With r²SCAN, we obtain for CaGa2S4 in Cccm an electron Fröhlich coupling constant of 1.43, a binding energy of the electron polaron of 51 meV, an electron polaron effective mass of 0.64 m0 and an effective LO phonon energy ħω_LO of 35 meV.
Calculations on HfSnS3 in Pnma with r2SCAN+rVV10 and r2SCAN yield an electron Fröhlich coupling constant of 1.95, a binding energy of the electron polaron of 54 meV, an electron polaron effective mass of 1.4 m0, a hole polaron coupling constant (Froehlich alpha) of 1.42, a hole-polaron binding energy Eb of 41 meV and a polaron mass for holes of 0.81 m0.
Calculations on Sr4SbNTe in Cmcm with r2SCAN+rVV10 and r2SCAN yield an electron Fröhlich coupling constant of 1.22, a binding energy of the electron polaron of 35 meV, an electron polaron effective mass of 0.39 m0, a hole polaron coupling constant (Froehlich alpha) of 1.50, a hole-polaron binding energy Eb of 43 meV and a polaron mass for holes of 0.66 m0.
With r²SCAN, we obtain for Ba3SrNb2O9 in P6_3/m an electron Fröhlich coupling constant of 5.28, a binding energy of the electron polaron of 293 meV and an effective LO phonon energy ħω_LO of 51 meV.
With r²SCAN, we obtain for La2SF4 in R-3m an electron Fröhlich coupling constant of 4.79, a binding energy of the electron polaron of 233 meV, an electron polaron effective mass of 6.7 m0, a hole polaron coupling constant (Froehlich alpha) of 5.12, a hole-polaron binding energy Eb of 251 meV and an effective LO phonon energy ħω_LO of 45 meV.
Calculations on SrSnGeO5 in C2/c with r²SCAN yield an electron Fröhlich coupling constant of 2.00, a binding energy of the electron polaron of 110 meV, an electron polaron effective mass of 0.51 m0, a hole polaron coupling constant (Froehlich alpha) of 6.95 and an effective LO phonon energy ħω_LO of 53 meV.
With r²SCAN, we obtain for triclinic Ag2Mo2O7 an electron Fröhlich coupling constant of 4.01, a binding energy of the electron polaron of 165 meV, an electron polaron effective mass of 6.9 m0, a hole polaron coupling constant (Froehlich alpha) of 4.45, a hole-polaron binding energy Eb of 187 meV and an effective LO phonon energy ħω_LO of 40 meV.
With r²SCAN, we obtain for K3Cu3P2 in R-3m an electron Fröhlich coupling constant of 1.19, a binding energy of the electron polaron of 22 meV, an electron polaron effective mass of 0.56 m0, a hole polaron coupling constant (Froehlich alpha) of 1.91, a hole-polaron binding energy Eb of 36 meV and a polaron mass for holes of 1.6 m0.